{"formula": "beta-anhydrous magnesium chloride", "sg": "P-3m1, no. 164", "xc": "LDA", "cell volume V [Å³]": 61.92, "number of atoms in the cell": 3, "volume per atom [Å³]": 20.64}
{"formula": "lithium niobate-type zinc metagermanate", "xc": "rigid-ion Morse (force field)", "cell volume V (hexagonal axes, Z = 6) [Å³]": 283.4}
{"formula": "gallium(III) fluoride", "sg": "R-3c, no. 167", "xc": "revPBE+D3(BJ)", "cell volume V (hexagonal axes, 24 atoms) [Å³]": 290.1}
{"formula": "YNiAl", "sg": "P-62m", "xc": "HSEsol", "cell volume V [Å³]": 158.8, "number of atoms in the cell": 9, "volume per atom [Å³]": 17.64}
{"formula": "nevskite (BiSe)", "sg": "P-3m1", "xc": "r2SCAN+D4", "cell volume V (Z = 6) [Å³]": 364.3}
{"formula": "In3SbSe6", "sg": "P-1, no. 2", "xc": "r2SCAN+rVV10", "cell volume V (20 atoms) [Å³]": 573.0, "volume per atom [Å³]": 28.65}
{"formula": "Sc6Ir7Ga16", "sg": "Fm-3m", "xc": "r2SCAN", "cell volume V [Å³]": 1884, "number of atoms in the cell": 116, "volume per atom [Å³]": 16.24}
{"formula": "HgCu2SiSTe2Se", "sg": "Cm, no. 8", "xc": "PBEsol", "cell volume V [Å³]": 380.0, "number of formula units Z": 2, "volume per atom [Å³]": 23.75}
{"formula": "NaK4F6", "sg": "R-3c, no. 167", "xc": "r2SCAN", "cell volume V (hexagonal axes) [Å³]": 1117, "number of formula units Z": 6}
{"formula": "GaIn3N4", "sg": "P3m1, no. 156", "xc": "CHGNet 0.3.0 (machine-learned potential)", "cell volume V [Å³]": 119.8, "number of formula units Z": 1}
{"formula": "B1 germanium carbide", "xc": "PBEsol", "cell volume V (8 atoms) [Å³]": 81.96}
{"formula": "Zn2Li3SbO6", "sg": "C2/m, no. 12", "xc": "r2SCANh", "cell volume V [Å³]": 228.5, "number of formula units Z": 2, "volume per atom [Å³]": 9.520}
{"formula": "PdPtRhCr", "sg": "P4mm, no. 99", "xc": "PBEsol", "cell volume V [Å³]": 54.66, "number of formula units Z": 1}
{"formula": "BaNa4As2", "sg": "R-3m, no. 166", "xc": "r2SCAN", "cell volume V (hexagonal axes) [Å³]": 566.0, "number of formula units Z": 3, "volume per atom [Å³]": 26.95}
{"formula": "V2Al", "sg": "Fmmm", "xc": "PBEsol", "cell volume V (Z = 4) [Å³]": 163.5, "volume per atom [Å³]": 13.62}
{"formula": "Zn2HgMg2Se5", "sg": "I-4m2, no. 119", "xc": "r2SCAN+rVV10", "cell volume V [Å³]": 502.0, "number of atoms in the cell": 20}
{"formula": "delta′-niobium(III) nitride", "xc": "BEEF-vdW", "cell volume V (4 atoms) [Å³]": 43.10}
{"formula": "V2CO", "sg": "P-6m2, no. 187", "xc": "PBE", "cell volume V [Å³]": 36.02, "number of formula units Z": 1}
{"formula": "Au2NiSr", "sg": "R3m, no. 160", "xc": "PBEsol", "cell volume V (hexagonal axes) [Å³]": 261.2, "number of formula units Z": 3}
{"formula": "AuRb4HCl2", "sg": "P2/m, no. 10", "xc": "PBEsol", "cell volume V (Z = 1) [Å³]": 279.5, "volume per atom [Å³]": 34.93}
{"formula": "NdLaCo10", "sg": "Pmmm", "xc": "MACE-MPA-0 (machine-learned potential)", "cell volume V [Å³]": 173.4, "number of formula units Z": 1}
{"formula": "fcc copper", "xc": "PW91", "cell volume V [Å³]": 47.32, "number of atoms in the cell": 4, "volume per atom [Å³]": 11.83}
{"formula": "AuIr6Mg4As6", "sg": "Im-3m, no. 229", "xc": "r2SCAN", "cell volume V [Å³]": 562.4, "number of formula units Z": 2}
{"formula": "tetragonal strontium iron molybdate", "sg": "I4/m, no. 87", "xc": "r2SCAN", "cell volume V (20 atoms) [Å³]": 245.0}
{"formula": "tetragonal bismuthyl chloride", "sg": "P4/nmm, no. 129", "xc": "r2SCAN", "cell volume V (6 atoms) [Å³]": 115.0}
{"formula": "double perovskite ReSr2LiO6", "sg": "I4/m, no. 87", "xc": "PBE", "cell volume V [Å³]": 251.6, "number of atoms in the cell": 20}
{"formula": "AlSc3Y2N6", "sg": "C2/m, no. 12", "xc": "r2SCAN", "cell volume V [Å³]": 288.2, "number of formula units Z": 2, "volume per atom [Å³]": 12.01}
{"formula": "Ga2In3ScN6", "sg": "Cm, no. 8", "xc": "PET-OMat-S (machine-learned potential)", "cell volume V [Å³]": 344.4, "number of atoms in the cell": 24, "volume per atom [Å³]": 14.35}
{"formula": "Ir2MgGe2", "sg": "Pmmn, no. 59", "xc": "r2SCAN", "cell volume V (10 atoms) [Å³]": 163.3, "volume per atom [Å³]": 16.33}
{"formula": "Pb2SiGe2", "sg": "Cm, no. 8", "xc": "PET-OMat-S (machine-learned potential)", "cell volume V [Å³]": 595.8, "number of formula units Z": 4}
{"formula": "Hg2CaRb3Br9", "sg": "P-3m1, no. 164", "xc": "r2SCAN+rVV10", "cell volume V [Å³]": 515.1, "number of formula units Z": 1}
{"formula": "LuRbO2", "sg": "P6_3/mmc, no. 194", "xc": "MACE-MPA-0 (machine-learned potential)", "cell volume V [Å³]": 132.4, "number of formula units Z": 2, "volume per atom [Å³]": 16.55}